* AlPO4 (I-4, no. 82): the Bethe-Salpeter equation (on r2SCAN's bands, from G0W0's gap) theoretical energy of the lowest optically active exciton (with Eg from G0W0) 9.50 eV
* GeS2 (I-42d, no. 122), gap: G0W0: the Bethe-Salpeter equation (on r2SCAN's bands, from G0W0's gap) theoretical energy of the lowest optically active exciton (with Eg from G0W0) 3.72 eV
* Ga2AlAs3O12 (C2, no. 5), gap: G0W0: the Bethe-Salpeter equation (on r2SCAN's bands, from G0W0's gap) theoretical energy of the lowest optically active exciton (with Eg from G0W0) 6.90 eV
* VLi3O4 (I-42m, no. 121), gap: G0W0: the Bethe-Salpeter equation (on r2SCAN's bands, from G0W0's gap) theoretical energy of the lowest optically active exciton (with Eg from G0W0) 4.50 eV
* GeO2 (P41212): the Bethe-Salpeter equation (on r2SCAN's bands, from G0W0's gap) theoretical energy of the lowest optically active exciton (with Eg from G0W0) 6.42 eV
* TlAsF6 (R-3), gap: G0W0: the Bethe-Salpeter equation (on r2SCAN's bands, from G0W0's gap) theoretical energy of the lowest optically active exciton (with Eg from G0W0) 7.48 eV
* TiAs2O7 (C2, no. 5), gap: G0W0: the Bethe-Salpeter equation (on r2SCAN's bands, from G0W0's gap) theoretical energy of the lowest optically active exciton (with Eg from G0W0) 4.33 eV
* BaYZn3GaO7 (P63mc): the Bethe-Salpeter equation (on r2SCAN's bands, from G0W0's gap) theoretical energy of the lowest optically active exciton (with Eg from G0W0) 4.36 eV
* NaInSiO4 (Pnma), gap: G0W0: the Bethe-Salpeter equation (on r2SCAN's bands, from G0W0's gap) theoretical energy of the lowest optically active exciton (with Eg from G0W0) 5.69 eV
* SnB2O3F2 (P31m, no. 157), gap: G0W0: the Bethe-Salpeter equation (on r2SCAN's bands, from G0W0's gap) theoretical energy of the lowest optically active exciton (with Eg from G0W0) 6.55 eV
* KH4ClF4 (I-42m, no. 121), gap: G0W0: the Bethe-Salpeter equation (on r2SCAN's bands, from G0W0's gap) theoretical energy of the lowest optically active exciton (with Eg from G0W0) 8.52 eV
* GaScZnO4 (R3m, no. 160), gap: G0W0: the Bethe-Salpeter equation (on r2SCAN's bands, from G0W0's gap) theoretical energy of the lowest optically active exciton (with Eg from G0W0) 4.46 eV